DFT results

Q: What does r2SCAN give for MgHf2Pt9 (P4/mmm)?
A: The bare Drude plasma energy is 3.78 eV, the smallest eigenvalue of the unscreened plasma frequency tensor is 3.64 eV, the total solar absorptance of an opaque surface is 44 %, the VLT (10 nm film) is 11 %, the width of the hyperbolic frequency range is 0.00 eV and the average interband ε₂ between 800 and 2500 nm is 21.

Q: What does r²SCAN+rVV10 give for PdAuTe4 (P2/m)?
A: The bare Drude plasma energy is 4.85 eV, the smallest eigenvalue of the unscreened plasma frequency tensor is 4.43 eV, the energy of the lowest-lying plasmon is 17.32 eV, the −Re(ε)/Im(ε) at a wavelength of 633 nm is 0.72, the total solar absorptance of an opaque surface is 30 % and the VLT (10 nm film) is 20 %.

Q: What does r2SCAN give for Y2Cu3Al (Fmmm)?
A: The bare Drude plasma energy is 4.53 eV, the smallest eigenvalue of the unscreened plasma frequency tensor is 4.31 eV, the energy of the lowest-lying plasmon is 12.86 eV, the −Re(ε)/Im(ε) at a wavelength of 633 nm is 1.5, the total solar absorptance of an opaque surface is 29 % and the VLT (10 nm film) is 50 %.

Q: What does r²SCAN+rVV10 give for Pd5SbSe2 (I4/mmm)?
A: The bare Drude plasma energy is 4.01 eV, the smallest eigenvalue of the unscreened plasma frequency tensor is 2.40 eV, the energy of the lowest-lying plasmon is 13.72 eV, the total solar absorptance of an opaque surface is 43 %, the VLT (10 nm film) is 20 % and the width of the hyperbolic frequency range is 0.00 eV.

Task: estimate the r2SCAN result for CaMg3Pd4 (P4/mmm).
Answer: bare Drude plasma energy 5.65 eV, smallest eigenvalue of the unscreened plasma frequency tensor 3.81 eV, −Re(ε)/Im(ε) at a wavelength of 633 nm 0.85, total solar absorptance of an opaque surface 25 %, VLT (10 nm film) 39 % and width of the hyperbolic frequency range 0.00 eV